According to hybrid DFT (HSE06), the complex formed by a vacancy on the S sublattice and Na substituting for Zn in sphalerite (zinc(II) sulfide) has a metastable transition level above valence band (+1/0) of 2.22 eV, a metastable transition level below conduction band (+1/0) of 1.15 eV, a metastable transition level above valence band (0/-1) of 1.59 eV and a metastable transition level below conduction band (0/-1) of 1.78 eV. According to r²SCAN+rVV10, CSe2 (Pa-3) (at 3 GPa) has a lattice constant a of 6.613 Å, a density of 3.903 g/cm³, a mean distance to the nearest neighbour of 1.688 Å, a shortest distance from C to its first shell of neighbours of 1.688 Å, a longest distance from C to its first shell of neighbours of 1.688 Å and a change in volume of -17.88 %. At the r²SCAN+U level, FeO6Sn2Zn (P1, No. 1) shows an elastic constant (C45) of -7.8 GPa, an elastic constant (C46) of -6.6 GPa and an elastic constant (C56) of -11.2 GPa. At the vdW-DF-cx level, Cl4F2SnTl2 (C2/m, No. 12) (+1% biaxial strain parallel to (001)) shows a mean electron mass of 0.86 m_e. According to DFT (r2SCAN), crystalline Ta3HfN4/a-ZrO2 (remark: a learned potential made the glass) has a work function of the parted electrode of 4.649 eV and a unrelaxed work of separation of 1.122 J/m². At the r²SCAN+U+rVV10 level, FHMnO (R3m, No. 160) shows a distance to the next valence band of its spin of 0.02 eV. At the hybrid DFT (HSE06) level, silicon ditelluride (SiTe2) (I-43m, No. 217) shows a computed band gap of 2.2 eV. At the r²SCAN+rVV10 and r²SCAN level, AsInTeZn (R3m, No. 160) shows a largest longitudinal e of 0.09 C/m², a largest longitudinal d of 0.9 pC/N, a largest shear d of 1.6 pC/N, a size of hydrostatic d of 0.7 pC/N, a largest longitudinal g of 7.8 mV m/N and a largest thickness coupling k2 of 0.1 %. According to DFT (r2SCAN), Au2CuIn3La3 (P-62m, No. 189) has an electrons per atom (filled shells, Au 5d) of 9.5, a band centre from the Fermi level (filled shells, Au 5d) of -5.14 eV, an electrons per atom (filled shells, In 5s) of 1.2, a band centre from the Fermi level (filled shells, In 5s) of -5.55 eV, an electrons per atom (filled shells, In 5p) of 2.3 and a band centre from the Fermi level (filled shells, In 5p) of -2.27 eV. According to DFT (r2SCAN), Ge2S3SnY6 (C2/m, No. 12) has a states at the Fermi level of 0.22 per eV per atom. At the DFT (r2SCAN) level, MgCdPdO4 (Imma) shows a volume of 12 Å³/atom. According to hybrid DFT (HSE06), Mo substituting for C in 4H-silicon carbide (Wyck. 2b, frac. coords. 1/3 2/3 0.44) (remark: further charges may be stable) has a transition level above valence band (0/-1) of 3.03 eV and a transition level below conduction band (0/-1) of 0.12 eV. According to DFT (r2SCAN), Ag2La3Mg5 (P4/mbm, No. 127) has a states at the Fermi level per eV per atom of its element (La 5d) of 1.34, a states at the Fermi level per eV per atom of its element (La 4f) of 0.095 and a states at the Fermi level per eV per atom of its element (Ag 4d) of 0.035. At the DFT (r2SCAN) level, HfIrTi (Imma, No. 74) shows a plasma frequency of 3.60 eV, a rms Fermi velocity of 3.57 ×10⁵ m/s, a resistivity times mean free path of 14.1 ×10⁻¹⁶ Ω m², a lowest plasma frequency of 3.17 eV, a highest plasma frequency of 4.04 eV and a resistivity times mean free path along best axis of 11.5 ×10⁻¹⁶ Ω m². At the hybrid DFT (HSE06) level, the (001) facet of hafnium dodecaboride (HfB12) (Fm-3m, No. 225) (7.3 Å thick layer) shows a computed band gap of 0.0 eV. At the DFT (r2SCAN) level, O4SrTb2 (Pnma, No. 62) shows a highest phonon frequency of 623 cm-1, a highest longitudinal phonon frequency at gamma of 623 cm-1, a mean phonon frequency of 274 cm-1, a Debye temperature of the mean phonon frequency of 525 K, a widest phonon gap of 41 cm-1 and a zero point energy of 50.9 meV/atom.